Simulation summary

Q: What does PBE+U give for Cr2As2O7 (C2/m)?
A: The unit cell volume (Z = 2) is 301.0 Å³ and the volume per atom is 13.68 Å³.

Q: What does r2SCAN give for CoAu3Sn4 (P-3m1)?
A: The cell volume (8 atoms) is 168.1 Å³.

Q: What does PBEsol give for V4CrMn3 (P4/mmm)?
A: The conventional cell volume is 93.15 Å³ and the number of atoms in the cell is 8.

Q: What does r2SCAN give for SrZnOS (Cmc2_1)?
A: The volume of the conventional unit cell (16 atoms) is 311.8 Å³.

Q: What does PBE give for CuPt-ordered InAlP2 (R3m)?
A: The cell volume V (hexagonal axes) is 281.6 Å³ and the number of formula units Z is 3.

Task: estimate the r²SCAN+D3(BJ) result for Ti6In2O (P-3m1).
Answer: volume of the conventional unit cell (Z = 1) 142.3 Å³

Task: estimate the HSE06 result for ZnPdO3 (R-3).
Answer: unit-cell volume (hexagonal axes) 316.8 Å³, number of atoms in the cell 30 and volume per atom 10.56 Å³

Q: What does r2SCAN give for Ta4GeP3 (C2)?
A: The unit cell volume is 259.1 Å³ and the number of formula units Z is 2.

Q: What does PBEsol give for CsKF2 (R-3m)?
A: The volume of the unit cell (hexagonal axes) is 266.4 Å³ and the number of formula units Z is 3.

Q: What does r2SCAN give for Mg4MnSe5 (C2/m)?
A: The volume of the unit cell (20 atoms) is 408.6 Å³.

Task: estimate the PBE result for Cu4TiSe4 (R3m).
Answer: unit cell volume (hexagonal axes, Z = 3) 556.2 Å³

Task: estimate the PBEsol result for Sr2AgMg (P2_1/m).
Answer: cell volume (8 atoms) 270.9 Å³